[r²SCAN+rVV10 with HSE06 band edges] BeCdSn2As4 [I-4], Li on Cd's site, in the growth that favours it most: defect formation energy at mid-gap = 0.28 eV